Simulation summary

ZrHg4Cl5 (Cmmm) / r2SCAN+rVV10 / volume of the conventional unit cell (Z = 2): 587.6 Å³